DFT results

We ran r2SCAN+rVV10 on Ta2VSe2S4 [R3m] and found that its relative change in magnetic moment per unit volumetric strain, (dM/M)/(dV/V) is 0.61 and its bulk modulus B is 37.5 GPa. When BaPtRuO6 [P312] is calculated with r2SCAN meta-GGA, the relative change in magnetic moment per unit volumetric strain, (dM/M)/(dV/V) is 0.14 and the bulk modulus B is 89.2 GPa. When Fe5Co4 [I4/mmm] is calculated with r2SCAN meta-GGA, the relative change in magnetic moment per unit volumetric strain, (dM/M)/(dV/V) is 0.41 and the bulk modulus B is 199 GPa. We ran r2SCAN meta-GGA on La2TiPd3Sb4 [P-4m2] and found that its relative change in magnetic moment per unit volumetric strain, (dM/M)/(dV/V) is 0.25 and its bulk modulus B is 94.0 GPa. When Ca2CoZrO6 [P21/c] is calculated with r2SCAN+U, the relative change in magnetic moment per unit volumetric strain, (dM/M)/(dV/V) is 1.79 and the bulk modulus B is 179 GPa. We ran r2SCAN meta-GGA on Co5Pd [Cmmm] and found that its relative change in magnetic moment per unit volumetric strain, (dM/M)/(dV/V) is 0.35 and its bulk modulus B is 198 GPa. When CuCrTiS4 [Imma] is calculated with r2SCAN meta-GGA, the relative change in magnetic moment per unit volumetric strain, (dM/M)/(dV/V) is 0.42 and the bulk modulus B is 97.0 GPa. We ran r2SCAN meta-GGA on Ba2MgAl [Imm2] and found that its relative change in magnetic moment per unit volumetric strain, (dM/M)/(dV/V) is 2.81 and its bulk modulus B is 19.8 GPa. When Sr3Ag2Fe2O5S2 [I4/mmm] is calculated with r2SCAN meta-GGA, the relative change in magnetic moment per unit volumetric strain, (dM/M)/(dV/V) is 0.10 and the bulk modulus B is 93.0 GPa. When Hf2Co2Al [Immm] is calculated with r2SCAN meta-GGA, the relative change in magnetic moment per unit volumetric strain, (dM/M)/(dV/V) is 15.2 and the bulk modulus B is 156 GPa. We ran r2SCAN meta-GGA on HfFeAl [Imma] and found that its relative change in magnetic moment per unit volumetric strain, (dM/M)/(dV/V) is 1.45 and its bulk modulus B is 135 GPa. We ran r2SCAN meta-GGA on FeCoP6 [C2/m] and found that its relative change in magnetic moment per unit volumetric strain, (dM/M)/(dV/V) is 2.32 and its bulk modulus B is 146 GPa. When FeAlGe [I4mm] is calculated with r2SCAN meta-GGA, the relative change in magnetic moment per unit volumetric strain, (dM/M)/(dV/V) is 2.29 and the bulk modulus B is 133 GPa. When Ti12Sb3Te [Pmmm] is calculated with r2SCAN meta-GGA, the relative change in magnetic moment per unit volumetric strain, (dM/M)/(dV/V) is 1.76. When Fe2AlSi [P4/mmm] is calculated with r2SCAN meta-GGA, the relative change in magnetic moment per unit volumetric strain, (dM/M)/(dV/V) is 1.34 and the bulk modulus B is 237 GPa. We ran r2SCAN meta-GGA on MgCoRhGa [F-43m] and found that its relative change in magnetic moment per unit volumetric strain, (dM/M)/(dV/V) is 1.80 and its bulk modulus B is 136 GPa. When EuNi2Si2 [I4/mmm] is calculated with r2SCAN meta-GGA, the relative change in magnetic moment per unit volumetric strain, (dM/M)/(dV/V) is -0.04 and the bulk modulus B is 111 GPa. We ran r2SCAN meta-GGA on Hf2CrAl3 [P63/mmc] and found that its relative change in magnetic moment per unit volumetric strain, (dM/M)/(dV/V) is 0.87 and its bulk modulus B is 123 GPa. We ran r2SCAN meta-GGA on Sr4In3Sn [Pmm2] and found that its relative change in magnetic moment per unit volumetric strain, (dM/M)/(dV/V) is 0.34 and its bulk modulus B is 30.5 GPa. When MnPt5P [P4/mmm] is calculated with r2SCAN meta-GGA, the relative change in magnetic moment per unit volumetric strain, (dM/M)/(dV/V) is 0.23 and the bulk modulus B is 227 GPa. When Ni3Ir [I4/mmm] is calculated with r2SCAN meta-GGA, the relative change in magnetic moment per unit volumetric strain, (dM/M)/(dV/V) is 1.66 and the bulk modulus B is 243 GPa. We ran r2SCAN meta-GGA on Co5GaB2 [Immm] and found that its relative change in magnetic moment per unit volumetric strain, (dM/M)/(dV/V) is 1.16 and its bulk modulus B is 205 GPa. We ran r2SCAN meta-GGA on MnCo5Al4 [P4/mmm] and found that its relative change in magnetic moment per unit volumetric strain, (dM/M)/(dV/V) is 1.82 and its bulk modulus B is 183 GPa. When MgMn2Te4 [Fd-3m] is calculated with r2SCAN+rVV10, the relative change in magnetic moment per unit volumetric strain, (dM/M)/(dV/V) is 0.47 and the bulk modulus B is 47.6 GPa. When Mn2RhCu [Pmm2] is calculated with r2SCAN meta-GGA, the relative change in magnetic moment per unit volumetric strain, (dM/M)/(dV/V) is 0.60 and the bulk modulus B is 135 GPa. We ran r2SCAN meta-GGA on EuPtSi [P213] and found that its relative change in magnetic moment per unit volumetric strain, (dM/M)/(dV/V) is 0.06 and its bulk modulus B is 92.8 GPa. When WNi6Rh [I4/mmm] is calculated with r2SCAN meta-GGA, the relative change in magnetic moment per unit volumetric strain, (dM/M)/(dV/V) is 3.16 and the bulk modulus B is 238 GPa. We ran r2SCAN meta-GGA on thiospinel Ni2CoS4 and found that its relative change in magnetic moment per unit volumetric strain, (dM/M)/(dV/V) is 2.38 and its bulk modulus B is 87.3 GPa. We ran r2SCAN meta-GGA on NaTi5Se8 [C2/m] and found that its relative change in magnetic moment per unit volumetric strain, (dM/M)/(dV/V) is 1.26 and its bulk modulus B is 51.0 GPa. We ran r2SCAN meta-GGA on Ba4Ag3Te [Pm] and found that its relative change in magnetic moment per unit volumetric strain, (dM/M)/(dV/V) is 2.81 and its bulk modulus B is 23.5 GPa. We ran r2SCAN meta-GGA on FeSn2 [Fddd] and found that its relative change in magnetic moment per unit volumetric strain, (dM/M)/(dV/V) is 0.89 and its bulk modulus B is 76.5 GPa. When TiFeIr6 [P4/mmm] is calculated with r2SCAN meta-GGA, the relative change in magnetic moment per unit volumetric strain, (dM/M)/(dV/V) is 0.71 and the bulk modulus B is 313 GPa.